{"compound": "rhombohedral Cr2NiO6Ti", "space_group": "R3", "system": "T/K = 600", "method": "r2SCAN+U", "median free path (heat carriers) [nm]": 32, "median speed (heat carriers) [km/s]": 4.3, "median lifetime (heat carriers) [ps]": 6.2}
{"compound": "rhombohedral BCoO3", "space_group": "R-3c", "system": "T/K = 600", "method": "r2SCAN+U", "median free path (heat carriers) [nm]": 54, "median speed (heat carriers) [km/s]": 5.4, "median lifetime (heat carriers) [ps]": 8.4}